{"formula": "Rh₂ZnSiS₆", "sg": "P4₁2₁2, No. 92", "xc": "r2SCAN+rVV10", "net magnetisation per formula unit [μ_B]": 0.00}
{"formula": "PbCu2HgTe2S2", "sg": "C2", "xc": "r2SCAN+rVV10", "net magnetisation per formula unit [μ_B]": 0.00}
{"formula": "ZnRbAs", "sg": "P6̄m2, No. 187", "xc": "DFT (r2SCAN)", "net magnetisation per formula unit [μ_B]": 0.00}
{"formula": "Bi₂Ge₂S₅", "sg": "Pc, No. 7", "xc": "r2SCAN+rVV10", "net magnetisation per formula unit [μ_B]": 0.00}
{"formula": "Sb₂Si₃O₉", "sg": "P6₃/m, No. 176", "xc": "r2SCAN+rVV10", "net magnetisation per formula unit [μ_B]": 0.00}
{"formula": "Hg₃Pd₂₀P₆", "sg": "Fm3̄m, No. 225", "xc": "DFT (r2SCAN)", "net magnetisation per formula unit [μ_B]": 0.00}
{"formula": "Ga₃NaTe₅", "sg": "P1, No. 1", "xc": "HSEsol", "net magnetisation per formula unit [μ_B]": 0.00}
{"formula": "Mg₈EuSr₇O₁₆", "sg": "Pm, No. 6", "xc": "r2SCAN0", "remark": "the magnetic order is undecided", "net magnetisation per formula unit [μ_B]": 7.00}